Simulation summary

Task: estimate the r2SCAN result for VCoNi2 [No. 123].
Answer: net magnetic moment per f.u. 0.11 μ_B